Computed values

| Compound | Space group | Method | Unit cell volume (Z = 4) [Å³] |
|---|---|---|---|
| K2TeOF4 | Cmcm | PBEsol | 546.7 |